Calculated properties

Gd2Rh9B4C2 (P6/mmm) by PBE+U => unit cell volume 231.5 Å³, number of atoms in the cell 17
KCrSnSe4 (Pm) by r2SCAN+rVV10 => volume of the unit cell (Z = 1) 193.1 Å³
Zn2SeTe (R3m) by Stillinger-Weber (force field) => cell volume V (hexagonal axes) 307.7 Å³, number of formula units Z 3
CsMnI3 (P63/mmc) by r²SCAN => volume of the unit cell 411.8 Å³, number of formula units Z 2
Au3In4Sn2 (P3m1) by GGA-PBEsol => conventional cell volume (Z = 1) 214.2 Å³
NbV2W9 (Immm) by r²SCAN => unit cell volume 374.3 Å³, number of formula units Z 2, volume per atom 15.60 Å³
In7GaAs4P4 (Pm) by GGA-PBEsol => volume of the conventional unit cell 417.2 Å³, number of atoms in the cell 16
Rh3Ir2Al5 (R-3m) by r²SCAN => cell volume V (hexagonal axes, 30 atoms) 398.7 Å³
Ca2Cu2AsSb (P-6m2) by HSE => unit cell volume 131.6 Å³, number of atoms in the cell 6
YCu2Er (Fm-3m) by SevenNet-l3i5 (machine-learned potential) => unit cell volume 330.2 Å³, number of atoms in the cell 16
CsF2 (I4/mmm) by MS1 => conventional cell volume (Z = 2) 136.2 Å³
Sr2OI2 (Ibam) by MACE-MPA-0 (machine-learned potential) => volume of the conventional unit cell 658.8 Å³, number of formula units Z 4, volume per atom 32.94 Å³
Ag (Fm-3m) by GFN1-xTB (tight binding) => unit-cell volume 75.64 Å³, number of atoms in the cell 4, volume per atom 18.91 Å³
Ge3Si (P-4m2) by PET-OMAD-S (machine-learned potential) => unit cell volume 87.85 Å³, number of formula units Z 1, volume per atom 21.96 Å³
Co2GaF7 (C2/c) by r2SCAN+U => cell volume (40 atoms) 460.4 Å³
NbRh (P4/mmm) by GGA-PBE => unit-cell volume (Z = 1) 31.83 Å³